Calculations on hexagonal ScInO$_{3}$ (P6$_{3}$/mmc) with DFT-r2SCAN yield a lowest optical phonon at the zone centre (negative if imaginary) of -121.2 cm⁻¹.
With DFT-r2SCAN, we obtain for monoclinic ScSbO$_{4}$ (P2$_{1}$/c) (at T = 600 K) a frequency below which heat is carried in 100 nm grains (50%) of 114 cm-1 and a frequency below which heat is carried in 100 nm grains (90%) of 306 cm-1.
With r²SCAN+U, scaled to measurement, we obtain for BaCaZnGa2GeO8 (No. 7) an energy of Mn²⁺'s emission from r2SCAN+U of 2.33 eV.
Calculations on Fe2RhPd (P4/mmm) with DFT-r2SCAN yield a magnetisation of 1.69 T and a spin polarisation at Fermi level of -72 %.
With DFT-r2SCAN, we obtain for rhombohedral Ba$_{2}$Hf$_{7}$O$_{16}$ (R$\bar{3}$) an electronic permittivity of 4.36, an ionic permittivity of 15.2, a refractive index of 2.09, a birefringence of 0.043, a reflectance below the gap of 0.124 and an electronic polarisability of 40.8 Å³ per formula unit.
Calculations on laurionite-type barium hydroxide iodide with DFT-HSE06 yield a calculated least direct gap of 5.27 eV, a calculated band gap with spin-orbit coupling of 4.95 eV and a calculated least direct gap with spin-orbit coupling of 4.95 eV.
With DFT-r2SCAN, we obtain for La3BiO3 (C2/m) (remark: without LO-TO splitting) a top optical phonon of 458 cm⁻¹.
With DFT-r2SCAN, we obtain for orthorhombic Zr$_{3}$AuZn$_{3}$ (Imm2) a sizes of spin moments (with spin-orbit coupling, Zr) of 0.27 μB and a net spin moment (with spin-orbit coupling) of 1.48 μB per formula unit.
With DFT-r2SCAN, we obtain for orthorhombic TiFe$_{2}$Pt$_{3}$ (Pmmm) a states at the Fermi level of 0.47 per eV per atom.
Calculations on orthorhombic Cs$_{4}$TlBi$_{3}$ (Pmm2) with r²SCAN+rVV10 yield a states at Fermi level with spin-orbit coupling of 0.28 per eV per atom.
Calculations on tetragonal Fe$_{2}$CoZnN (P4/mmm) with DFT-r2SCAN yield a reflectance (450 nm) of 44 %, a reflectance (550 nm) of 47 %, a reflectance (633 nm) of 48 % and a reflectance (650 nm) of 47 %.
With HISS, we obtain for Mo2N (R-3m) (at 2 GPa) a lowest optical phonon at the zone centre (negative if imaginary) of 125.5 cm⁻¹.
Calculations on orthorhombic Mg$_{6}$InGa$_{6}$ (Immm) with DFT-r2SCAN yield a volume of 19.9 Å³ per atom.
Calculations on TiNiSi-type YbPdSn with DFT-r2SCAN yield a volume of 22.0 Å³ per atom.
With DFT-HSE06, we obtain for Y6OsO12 (R-3) a calculated band gap of 1.51 eV.
With DFT-r2SCAN, we obtain for monoclinic LiTaSiO$_{5}$ (P2$_{1}$/c) a bulk modulus of 135 GPa.